{"compound": "CuPt2S4", "space_group": "P2/m", "method": "r²SCAN", "electronic band gap at 300 K from the r2SCAN meta-GGA [eV]": 0.20}